{"formula": "LiPt", "sg": "P-6m2, hexagonal", "xc": "r2SCAN meta-GGA", "unit cell volume [Å³]": 27.19, "number of formula units Z": 1}
{"formula": "Tl3AsS4", "sg": "Pnma", "xc": "r2SCAN+D4", "unit cell volume (32 atoms) [Å³]": 896.3}